At the r2SCAN level, Sc3RhO (space group I4/mcm, No. 140) shows an E_above_hull of 26 meV atom⁻¹, an atomization energy per atom of 5.78 eV/atom, a density of states at the Fermi level of 0.74 per eV per atom, a Sommerfeld parameter γ from the bare DOS at EF of 8.65 mJ/(mol K²) and a theoretical density of 5.24 g/cm^3.